Calculated properties

We ran r2SCAN meta-GGA on Sc2SnP in R-3m and found that its unscreened Drude ħω_p is 3.63 eV, its minimum unscreened plasma energy over polarizations is 2.28 eV, its energy of the lowest plasmon mode is 15.86 eV, its solar absorptivity of the opaque material is 47 %, its daylight transmittance of a 10 nm film is 31 % and its hyperbolic bandwidth is 0.00 eV.
When niobium(III) oxide in #15 is calculated with r2SCAN meta-GGA, the shear modulus is 113 GPa, the elastic modulus (E) is 292 GPa, the Poisson coefficient is 0.29, the mass density is 6.87 g/cm^3, the bulk modulus is 229 GPa and the universal elastic anisotropy index is 0.64.
We ran LDA+SOC on YSiTe3 in #162 (remark: doubtful: it includes the strain energy of another functional's geometry) and found that its heat of formation is -0.71 eV/atom.
We ran r2SCAN meta-GGA on europium orthoniobate in #15 and found that its average Eu Bader charge is 2.18 e, its average Nb Bader charge is 2.79 e and its average O Bader charge is -1.24 e.
When cubic antiperovskite La3AlN is calculated with r2SCAN+rVV10, the spectral position of the reflectivity minimum is 520 nm and the reflectivity at the dip wavelength is 49 %.
We ran HSE06 hybrid DFT on the fluorine–fluorine complex (F_{i}–F_{i}) in wurtzite gallium nitride in #186 (remark: the host may rearrange around F_i–F_i(+2); a lower state of F_i–F_i(+2) may be missing; the host may rearrange around F_i–F_i(+1)) and found that its charge-state transition level (2+/+) referenced to the VBM is 1.18 eV and its charge-state transition level (2+/+) under the CBM is 2.02 eV.
When NiRuAs4 in #10 is calculated with r2SCAN meta-GGA (remark: metallic, and in good metals electrons carry most of the heat), the bulk/shear modulus ratio is 1.81, the P-wave velocity V_P is 5.50 km s⁻¹, the shear wave velocity is 3.10 km s⁻¹, the Debye-averaged speed of sound is 3.45 km s⁻¹, the Debye temperature θ_D is 403 K and the κ_L,min is 1.0 W/(m·K).
We ran r2SCAN+rVV10 with HSE06 band edges on Se on Zn's site in Zn3In2Se6 in R3 (remark: further charges may be stable) and found that its zero-phonon transition energy for electron capture by the q = +1 defect is 1.44 eV, its relaxation energy for electron capture in charge state +1 is 0.53 eV, its average phonon energy ⟨ħω⟩ for electron trapping at a defect of charge +1 is 20 meV, its HR factor S, lower limit (e⁻ capture, charge state +1) is 26.5, its classical barrier height E_b for radiationless electron capture at defect charge +1 is 0.39 eV and its luminescence band maximum for radiative capture of an electron by the defect with charge +1 is 0.91 eV.
We ran r2SCAN with HSE06 band edges on a-HfSiO4 covered by Pt3Cr (remark: a learned potential made the glass; doubtful) and found that its p-type Schottky barrier is 3.62 eV.
We ran r2SCAN+U on Ni15MnO16 in #71 and found that its volume is 9.2 Å3/atom.
We ran r2SCAN meta-GGA on ordered Mg0.75Cd0.25O in #31 and found that its average Mg Bader charge is 1.73 e, its average Cd Bader charge is 1.16 e and its average O Bader charge is -1.59 e.
When CaIn2SnCl6 in #146 is calculated with r2SCAN+rVV10, the density-of-states mass of conduction electrons is 3.0 m_0, the CB effective density of states at 300 K is 1.3e+20 cm⁻³, the energy difference between the first and second conduction bands is 0.46 eV, the hole mass is 1.5 m_0, the m*_DOS,h is 1.3 m_0 and the 300 K effective density of valence-band states N_V is 3.8e+19 cm⁻³.
When skutterudite iridium triarsenide is calculated with r2SCAN+D4, the rigidity modulus μ of the isotropic aggregate is 98.7 GPa, the Young's modulus (isotropic average) is 242 GPa, the Poisson's ratio (polycrystalline average) is 0.227, the c11 is 292 GPa, the c12 is 75.8 GPa and the c13 is 75.8 GPa.
When NiAlCl6 in #12 is calculated with HSE06 hybrid DFT, the net magnetic moment μ is 0.12 μ_B/atom.
When K3NbS4 in #62 is calculated with r2SCAN+rVV10, the average electron effective mass is 2.50 m_0.
We ran r2SCAN meta-GGA on BiAl2S4 in #126 and found that its shear modulus is 21 GPa and its elastic modulus (E) is 50 GPa.
We ran r2SCAN meta-GGA on Ba3ZnTiWO9 in #186 (T/K = 600) and found that its frequency below which phonons contribute 50% of κ_L in 100 nm grains is 60 cm^-1 and its frequency below which phonons contribute 90% of κ_L in 100 nm grains is 294 cm^-1.
We ran HSE06 hybrid DFT on AgAuTeS3 in #11 and found that its calculated energy gap is 0.48 eV.
We ran r2SCAN meta-GGA on Y4Al4O11 in #1 and found that its energy above hull (E_hull) is 82 meV per atom, its atomization energy per atom is 6.72 eV/atom and its mass density is 5.23 g/cm^3.
When Zn2MnO4 in #74 is calculated with r2SCAN+U+rVV10, the volume is 10.3 Å3/atom.
When SrLaPt2In4 in #38 is calculated with r2SCAN meta-GGA, the average QTAIM atomic volume of Sr is 18.9 Å³, the average QTAIM atomic volume of La is 23.6 Å³, the average QTAIM atomic volume of Pt is 27.3 Å³ and the average QTAIM atomic volume of In is 24.0 Å³.
We ran r2SCAN+rVV10 on InGaSeS in P-3m1 (at 300 K) and found that its median heat-carrier speed in the most thermally conductive direction is 1.6 km s⁻¹ and its median τ of heat-carrying phonons along the κ_max direction is 35 ps.
When electron carriers in ZnSn2O5 in #63 is calculated with HSE06+SOC, the Seebeck coefficient at 300 K and a carrier concentration of 1e+18 cm⁻³ is -322 μV/K, the Seebeck coefficient at 300 K and a carrier concentration of 1e+19 cm⁻³ is -142 μV/K and the Seebeck coefficient at 300 K and a carrier concentration of 1e+20 cm⁻³ is -38 μV/K.
When K2CO3 in P21/m (on the lattice of Ag2CO3) is calculated with HSE06+BSE, the lowest direct exciton binding energy is 3.152 eV and the real part of the complex refractive index at 589 nm with excitonic effects is 1.697. Experimentally, unstrained K2CO3 (monoclinic) has a refractive index of 1.531 (at 589 nm, single value listed).
We ran rev-vdW-DF2 on a neutral missing fluorine atom in ZrP2O6F2 in #147 (supercell size: 33 atoms) and found that its calculated E_LUMO − E_HOMO is 1.374 eV.
We ran r2SCAN meta-GGA on Ag5(PO4)Se (100) in #129 (top layer 2 Ag, then O, from the bulk band edges) and found that its E_vac − E_VBM is 5.12 eV.
When Ge (110) contacted by Nb3Te is calculated with r2SCAN with HSE06 band edges (remark: this method failed its lab check), the n-type Schottky barrier is 0.70 eV and the p-type Schottky barrier is -0.05 eV.
When C14H6BiClN2O4 in P-1 is calculated with r2SCAN+rVV10, the average electron effective mass is 6.20 m_0.
We ran DFT (PBEsol) on Sr2Mg3AsP7 in #8 and found that its speed of sound (longitudinal, polycrystalline) is 5.620 km s⁻¹, its v_t (polycrystal) is 3.266 km s⁻¹ and its Θ_D (elastic) is 391.6 K.
We ran r2SCAN+rVV10 on Tl2AgBrCl2 in #63 and found that its principal component of the electric field gradient at the thallium site is -9.26 ×10²¹ V/m², its quadrupole asymmetry parameter for thallium is 0.69, its principal component of the electric field gradient at the silver site is -5.50 ×10²¹ V/m², its quadrupole asymmetry parameter for silver is 0.31, its principal component of the electric field gradient at the bromine site is 14.0 ×10²¹ V/m² and its quadrupole asymmetry parameter for bromine is 0.78.
We ran r2SCAN+U on KCoSbF6 in #143 and found that its volume is 14.9 Å3/atom.
We ran r2SCAN meta-GGA on Sr2AuSn3 in #69 and found that its worst-axis resistivity scaling figure of merit ρ_0 × λ is 130 ×10⁻¹⁶ Ω m².